Computed values

Crystal & Symmetry & Case & Functional & Remark & Result \\
\hline
monoclinic BaZn$_2$(AsO$_4$)$_2$ & P2$_1$/c & Si atom occupying an As lattice site (SiAs), atomic position 4e: 0.06, 0.09, 0.74 & r²SCAN with HSE06 band edges & further charges may be stable & emission width at 300 K (electron capture at charge 0) 0.72 eV \\
tetragonal LaCoCuSi$_2$ & I$\bar{4}$m2 & - & r2SCAN & - & site moments (Co) 1.55 μB; site moments (Cu) 0.07 μB \\